Pd2Sc (C2/m) by r2SCAN meta-GGA -> shear modulus 51.5 GPa, Young's modulus 138 GPa, Poisson ratio 0.34, density 8.70 g/cm³, hydrostatic bulk modulus 142 GPa, universal anisotropy index 0.94